Simulation summary

With HSE06, we obtain for the magnesium scandium aluminum oxide MgScAlO<sub>4</sub> (space group Imma) (remark: doubtful: it includes the strain energy of another functional's geometry) an energy of mixing ΔE<sub>mix</sub> (reference states: MgAl<sub>2</sub>O<sub>4</sub> and MgSc<sub>2</sub>O<sub>4</sub>, both in space group Fd-3m) of 53.88 meV/atom.